crystal & symmetry & case & theory & remark & result \\
\hline
Ni5Ag3 & Fmmm & uniaxial strain ∥ [100]: -3.6%, transverse dimensions constant & PET-OMat-S (machine-learned potential) & - & E(ε) − E(0) 14.65 meV/atom; longitudinal stress in uniaxial tension (+) or compression (−) -10.53 GPa \\
YCrS3 & Pnma & 600 K & DFT-r2SCAN & - & lattice thermal conductivity along the a axis within a single 100 nm grain 1.6 W/m-K; κL along b in a single 100 nm grain 1.3 W/m-K; κL along c in a single 100 nm grain 1.2 W/m-K \\
SiS2 & Pna21 & - & CAM-B3LYP & doubtful: it includes the strain energy of another functional's geometry & ΔE (vs. I-42d phase) 26.42 meV/atom \\
Mn3Pd2Pt3 & Cmmm & - & DFT-r2SCAN & - & average Bader charge of Mn 0.96 e; average Bader charge of Pd -0.34 e; average Bader charge of Pt -0.73 e \\
ordered Mg0.5Zn0.5O & R-3m & - & DFT-r2SCAN & - & ⟨ħω_LO⟩ 74 meV \\
ScNi2In & P63/mmc & - & DFT-r2SCAN & - & imaginary part of the dielectric constant due to interband transitions at 3 eV 14; imaginary part of the dielectric constant due to interband transitions at 5 eV 9.1 \\
W5Ge3 & I4/mcm & (100)-oriented surface & DFT-r2SCAN & - & surface energy 1.49 J m⁻² \\
CaSn2S3 & I4/mmm & uniaxial [100] strain of +1.5% & DFT-PBEsol & - & E(ε) − E(0) 1.216 meV/atom; longitudinal stress in uniaxial tension (+) or compression (−) 1.112 GPa \\
La3Ag & P4/mmm & (101)-oriented surface & DFT-r2SCAN & - & surface energy 0.82 J m⁻² \\
In3AsSe3 & Cm & - & r2SCAN+rVV10 & - & elastic stiffness C11 63.7 GPa; elastic stiffness C12 12.4 GPa; elastic stiffness C13 17.6 GPa; elastic stiffness C22 74.3 GPa; elastic stiffness C23 23.3 GPa; elastic stiffness C33 57.4 GPa \\
C12H4F4Cl2O2 & P-1 & at 4 GPa & SOGGA & - & computed smallest direct gap 0.950 eV \\
MoF5 & Pbcm & - & r2SCAN+U+rVV10 & - & per-axis rms displacement of Mo atoms from equilibrium at 298 K 0.139 angstrom; per-axis rms displacement of F atoms from equilibrium at 298 K 0.190 angstrom \\